Computed values

Calculations on Sc2TiN3 (C2/m) with r2SCAN meta-GGA yield a magnetic moment of 0.00 μB per formula unit.
With r2SCAN meta-GGA, we obtain for cubic Hf8V3CrIr4 (Pm-3m) (remark: another spin order may be lower) a magnetic moment of 6.81 μB per formula unit.
Calculations on trigonal CeSiBO5 (P3_1) with r2SCAN+U (remark: the magnetic order is undecided) yield a magnetic moment of 1.00 μB per formula unit.
With r2SCAN+rVV10, we obtain for orthorhombic SnO2 (Pnma) a magnetic moment of 0.00 μB per formula unit.